Computed values

PBEsol gives Pt2Al3 in P-3m1 (+0.5% uniaxial strain along [0001]) a D(E) averaged from about 0.2 eV below to about 0.2 eV above E_F of 0.172 states/eV per atom, a Drude ħω_p (rms average over x, y and z) of 5.414 eV, a free-carrier plasma energy in the ab plane of 5.888 eV, an intraband plasma frequency ω_p (E ∥ c) of 4.313 eV, a direction-averaged ρλ of 17.26 10⁻¹⁶ Ω m² and a basal-plane resistivity scaling figure of merit (ρ_0λ) of 14.57 10⁻¹⁶ Ω m².